First-principles data

compound  space group  system  method  remark  result
Cu₃Nb₄  No. 191  -  DFT (r2SCAN)  -  mass per unit volume 8.78 g/cm^3; decomposition energy (negative if stable) 29 meV/atom; energy of cohesion 5.31 eV/atom; total DOS at the Fermi energy 0.83 per eV per atom
InGaO₃(11-20)/rhombohedral BaTiO₃(11-20) interface  -  -  r²SCAN+rVV10 with HSE06 band edges  -  VBO (InGaO₃ relative to BaTiO₃) -0.41 eV; CBO (InGaO₃ relative to BaTiO₃) -0.78 eV
CuY₆Sb₂  No. 189  -  r²SCAN+rVV10  -  calculated VBM–CBM gap 0.00 eV
baddeleyite-type HfO₂  -  defect pair of Y incorporated on the Hf sublattice and Si incorporated on the Hf sublattice  hybrid DFT (HSE06)  some electrons of Si_Hf–Y_Hf(-2) may be the host's own  net spin moment at charge -2 1 Bohr magnetons